First-principles data

monoclinic URb$_{2}$Cs$_{3}$S$_{6}$ (space group C2/m) by r²SCAN+rVV10 -> hull distance 68 meV per atom, cohesive energy E$_{c}$ 3.76 eV/atom, electronic DOS g(E$_{F}$) 0.81 per eV per atom, bare linear specific-heat coefficient γ$_{b}$ 22.9 mJ/(mol K²), volumetric mass density 4.02 g/cm^3, formation energy E$_{f}$ calculated with spin–orbit coupling (SOC) -1.403 eV/atom
CaRu2SiC (space group Cmcm) by r2SCAN meta-GGA -> hull distance 4 meV per atom, cohesive energy E$_{c}$ 5.85 eV/atom, electronic DOS g(E$_{F}$) 0.66 per eV per atom, bare linear specific-heat coefficient γ$_{b}$ 7.80 mJ/(mol K²), volumetric mass density 6.21 g/cm^3
orthorhombic Zn$_{3}$AuAg$_{2}$ (space group Fmmm) by r2SCAN meta-GGA -> hull distance 42 meV per atom, cohesive energy E$_{c}$ 2.34 eV/atom, electronic DOS g(E$_{F}$) 0.22 per eV per atom, bare linear specific-heat coefficient γ$_{b}$ 3.06 mJ/(mol K²), volumetric mass density 10.65 g/cm^3, formation energy E$_{f}$ calculated with spin–orbit coupling (SOC) -0.085 eV/atom
rhombohedral Zn$_{6}$Cu$_{8}$Rh (space group R$\bar{3}$) by r2SCAN meta-GGA -> hull distance 106 meV per atom, cohesive energy E$_{c}$ 3.09 eV/atom, electronic DOS g(E$_{F}$) 0.36 per eV per atom, bare linear specific-heat coefficient γ$_{b}$ 12.6 mJ/(mol K²), volumetric mass density 8.61 g/cm^3
orthorhombic TiCuKTeSe$_{2}$ (space group Cmcm) by r²SCAN+rVV10 -> hull distance 39 meV per atom, cohesive energy E$_{c}$ 3.99 eV/atom, electronic DOS g(E$_{F}$) 0.12 per eV per atom, bare linear specific-heat coefficient γ$_{b}$ 1.74 mJ/(mol K²), volumetric mass density 4.90 g/cm^3, formation energy E$_{f}$ calculated with spin–orbit coupling (SOC) -1.006 eV/atom
tetragonal InCu$_{2}$Lu$_{2}$ (space group P4/mbm) by r2SCAN meta-GGA -> hull distance 0.0 meV per atom, cohesive energy E$_{c}$ 4.20 eV/atom, electronic DOS g(E$_{F}$) 0.67 per eV per atom, bare linear specific-heat coefficient γ$_{b}$ 7.95 mJ/(mol K²), volumetric mass density 9.99 g/cm^3
LaPd6Au5 (space group Immm) by r2SCAN meta-GGA -> hull distance 36 meV per atom, cohesive energy E$_{c}$ 4.16 eV/atom, electronic DOS g(E$_{F}$) 0.24 per eV per atom, bare linear specific-heat coefficient γ$_{b}$ 6.7 mJ/(mol K²), volumetric mass density 14.11 g/cm^3, formation energy E$_{f}$ calculated with spin–orbit coupling (SOC) -0.354 eV/atom
rhombohedral Sn$_{5}$Te$_{6}$ (space group R$\bar{3}$m) by r²SCAN+rVV10 -> hull distance 0.0 meV per atom, cohesive energy E$_{c}$ 3.21 eV/atom, electronic DOS g(E$_{F}$) 0.42 per eV per atom, bare linear specific-heat coefficient γ$_{b}$ 11.0 mJ/(mol K²), volumetric mass density 6.45 g/cm^3, formation energy E$_{f}$ calculated with spin–orbit coupling (SOC) -0.260 eV/atom